AuSeTl (No. 63) by HSE06 => calculated energy band gap 0.94 eV
antiperovskite Fe3NRh (No. 221) by r²SCAN => E_f -0.14 eV atom⁻¹